Calculated properties

DFT (r2SCAN) gives Mn2TaAl (Fm-3m) an energy above hull (E_hull) of 24 meV per atom, a crystal binding energy relative to isolated atoms of 4.72 eV per atom, a DOS(EF) of 0.55 per eV per atom, a Sommerfeld constant without mass enhancement of 5.20 mJ/(mol K²), a ρ of 9.10 g/cm³ and a formation energy with SOC of -0.219 eV per atom.

PBEsol+DMFT gives the titanium hafnium niobium carbide Ti₂HfNbC₄ (P4mm, no. 99) a linear specific heat coefficient γ of 4.504 mJ/(mol K²).

r2SCAN+rVV10 predicts that La₂Co intermetallic (C2/m, no. 12) has an energy above hull (E_hull) of 60 meV per atom, a crystal binding energy relative to isolated atoms of 4.47 eV per atom, a DOS(EF) of 0.62 per eV per atom, a Sommerfeld constant without mass enhancement of 4.35 mJ/(mol K²) and a ρ of 6.72 g/cm³.

DFT (r2SCAN) gives the europium ruthenium arsenide EuRu₂As₂ (I4/mmm, no. 139) a CV at 50 K of 40.0 J/(mol K), a CV at 100 K of 79.0 J/(mol K), a CV at 200 K of 109.0 J/(mol K), a CV at 298 K of 117.0 J/(mol K), a CV at 600 K of 122.5 J/(mol K) and a CV at 1000 K of 124.0 J/(mol K).